Formula, Symmetry, Case, Theory, Result
CsLiO4Te, F-43m, -, DFT (PBEsol), calculated band-gap energy 2.95 eV
cesium thorium plutonium selenide (Cs3ThPu2Se6), C2/m, -, r2SCAN+rVV10, average Bader volume per Cs atom 38.2 Å3; average Bader volume per Th atom 22.6 Å3; average Bader volume per Pu atom 23.1 Å3; average Bader volume per Se atom 37.8 Å3
intermetallic Na2HgSn(100) surface, Cmcm, -, DFT (r2SCAN), workfunction 2.70 eV
BrClHSc, P6_3mc, at 600 K, r2SCAN+rVV10, median speed of the phonons responsible for heat conduction along the hardest heat-flow direction 1.8 km/s; median lifetime of the phonons responsible for heat conduction along the hardest heat-flow direction 12 ps